Calculations on HoNiP (I41md) with DFT-PBE yield a unit cell volume (36 atoms) of 602.3 Å³ and a volume per atom of 16.73 Å³.

Calculations on Y3AgAl2 (P4/mmm) with DFT-r2SCAN yield a volume of the conventional unit cell of 141.8 Å³ and a number of formula units Z of 1.